First-principles data

Hf2Rh5Sb [Pbam], 121Sb Mössbauer spectrum / r2SCAN / isomeric shift of Sb referred to InSb: 3.34 mm/s / Sb Mössbauer quadrupole coupling constant e²qQ: -4.86 mm/s / EFG Vzz (Sb): 11.1 ×10²¹ V/m² / asymmetry parameter of the electric field gradient at Sb: 0.37
Ca2AuSn [Fm-3m] / r2SCAN / DOS at EF: 0.47 per eV per atom
KZnMoF6 [Imma, #74] / r²SCAN+U / Weiss constant θ: -1.9 K
Y8CuGe5 [I-4, #82] / r2SCAN / average Y Bader charge: 1.58 e / average Cu Bader charge: -1.80 e / average Ge Bader charge: -2.17 e